Compound	Space group	Case	Functional	Result
cubic SnPdTe	F-43m	-	DFT-r2SCAN	spectrally averaged (400–700 nm) volume-normalised absorption of a small nanosphere in water 11.9 μm² per μm³
rhombohedral As3P	R3m	wavelength: 633, thickness: 10	DFT-PBEsol	spectrally averaged (400–700 nm) volume-normalised absorption of a small nanosphere in water 6.0 μm² per μm³; spectrally averaged (700–1350 nm) volume-normalised absorption of a small nanosphere in water 2.2 μm² per μm³; mean imaginary relative permittivity ε″ due to interband transitions in the 800–2500 nm range 61.6